Computed values

* CaZrSe3 (Cmcm): r2SCAN unit cell volume (Z = 4) 494.8 Å³
* Ag2GaAlSe4 (I-4): r2SCAN+rVV10 unit cell volume 389.9 Å³, number of atoms in the cell 16
* BaC2 (Cmce): r2SCAN unit cell volume (12 atoms) 277.6 Å³
* InGa3Al2P6 (Pmm2): PBEsol unit cell volume (Z = 1) 252.5 Å³, volume per atom 21.04 Å³